Calculated properties

YThN2 (space group R-3m) / the bands' velocities (r2SCAN, with PBEsol's spin-orbit correction) / plasma energy in r2SCAN, with any correction for spin-orbit coupling: 5.08 eV
Ta6O (space group C2/m) / the bands' velocities (r2SCAN, with PBEsol's spin-orbit correction) / plasma energy in r2SCAN, with any correction for spin-orbit coupling: 3.94 eV